Simulation summary

crystal; space group; method; result
LiAuF6; R-3; DFT (r2SCAN); "energy above hull (E_hull) 0.0 meV per atom; cohesive energy 2.92 eV per atom; calculated density 5.45 g/cc; formation enthalpy with spin-orbit coupling -1.671 eV per atom"
YTi2Ru3; P4/mmm; DFT (r2SCAN); "CIELAB lightness L* 80; a* 3; color parameter b* 0.00; chroma C* 3"
C14H14ClN; P-1; r2SCAN+rVV10; "energy above hull (E_hull) 176 meV per atom; cohesive energy 4.96 eV per atom; calculated density 1.43 g/cc"
Co4NiPt; Pmmm; r2SCAN + spin-orbit coupling; "magnetocrystalline anisotropy coefficient 3.23 MJ/m³; magnetocrystalline anisotropy (MCA) 0.28 meV per magnetic atom; magnetocrystalline anisotropy field μ₀H_A 5.5 T; hardness parameter κ 1.38; theoretical limit of the magnetic energy product (BH)_max 426 kJ/m³; μ₀M_spin 1.46 T"